Simulation summary

Stillinger-Weber (force field) predicts that CdZn₅STe₂Se₃ (Cm) has a volume of the conventional unit cell of 598.8 Å³ and a number of formula units Z of 2.
DFT (PBE) predicts that the yttrium titanium germanide YTiGe (P4/nmm) has a volume of the conventional unit cell of 126.8 Å³ and a number of formula units Z of 2.
DFT (r2SCAN) predicts that farringtonite Mg₃(PO₄)₂ has a volume of the conventional unit cell (26 atoms) of 316.7 Å³.
DFT (PBE) predicts that the Cd-Tl compound Cd₃Tl (R-3m) has a volume of the conventional unit cell (hexagonal axes) of 300.7 Å³ and a number of atoms in the cell of 12.
PET-MAD-S 1.6 (machine-learned potential) gives the tantalum oxide Ta₂O₅ (Cmmm) a volume of the conventional unit cell of 193.0 Å³ and a number of formula units Z of 2.
PBE0 gives Zn4SSeTe2 (I-42m) a volume of the conventional unit cell of 399.5 Å³, a number of formula units Z of 2 and a volume per atom of 24.97 Å³.
PBEsol+D3(BJ) gives Ca₂BiSbO₆ (R-3) a volume of the conventional unit cell (hexagonal axes) of 413.0 Å³ and a number of formula units Z of 3.
DFT (r2SCAN) gives CsTlAgF6 (I-4m2) a volume of the conventional unit cell (18 atoms) of 348.5 Å³ and a volume per atom of 19.36 Å³.
DFT (r2SCAN) gives the lanthanum silver oxide LaAgO (P4/nmm) a volume of the conventional unit cell of 128.0 Å³, a number of atoms in the cell of 6 and a volume per atom of 21.33 Å³.
DFT-LDA predicts that Al₅C₃N (P6₃mc) has a volume of the conventional unit cell of 199.7 Å³ and a number of atoms in the cell of 18.
DFT-LDA predicts that MgCd₂STe₂ (Cm) has a volume of the conventional unit cell (12 atoms) of 348.5 Å³ and a volume per atom of 29.05 Å³.
DFT (r2SCAN) predicts that MnFeCo4AlSi (P4/mmm) has a volume of the conventional unit cell (Z = 1) of 88.80 Å³.
DFT (PBE) gives the manganese nickel antimonide MnNiSb₆ (C2/m) a volume of the conventional unit cell (Z = 4) of 794.6 Å³.
DFT (r2SCAN) gives TaW7 (Im-3m) a volume of the conventional unit cell (Z = 2) of 257.4 Å³.
PET-OMAD-S (machine-learned potential) predicts that the Au-Ag compound Au₃Ag₂ (Immm) has a volume of the conventional unit cell (10 atoms) of 168.1 Å³.
DFT (r2SCAN) gives the Hf-Au-Ga compound Hf₄AuGa (I422) a volume of the conventional unit cell of 240.9 Å³ and a number of atoms in the cell of 12.